Zn2PdBaSi (I4mm, #107), under +1.5% shear between [110] and [001]
functional: PBEsol
computed band gap: 0.00 eV

cubic Sr2Si (Fm-3m)
functional: r²SCAN
computed band gap: 0.53 eV

Pr3NS3 (Pnma, #62)
functional: HSE06
remark: 4f levels left out
computed band gap: 1.98 eV

V2W (I4/mmm), on the lattice of Nb2W
functional: HISS
computed band gap: 0.00 eV

SnSe (tin selenide) (Fmm2, #42), at 3 GPa
functional: HSE06
computed band gap: 0.00 eV
measured: SnSe (Pnma) at ambient pressure: band gap = 0.9 eV (approximate)

Al2Cu3AgPt2 (R3m, #160)
functional: SG4
computed band gap: 0.00 eV

C6H2O2Cl4·3H2O (P-1, #2)
functional: HSE06
computed band gap: 4.09 eV

XeF2N2O4 (P-1, #2)
functional: HSE06
computed band gap: 3.98 eV

AuNbTaHf (F-43m, #216)
functional: OFR2
computed band gap: 0.00 eV

Li8Ni (I4/mmm, #139)
functional: r²SCAN
computed band gap: 0.00 eV

C18H16N2PtS2 (Cc, #9)
functional: HSE06
computed band gap: 2.89 eV

Tl2Pm3Ca3ON (R3m, #160)
functional: r2SCAN+rVV10
remark: 4f levels left out
computed band gap: 0.00 eV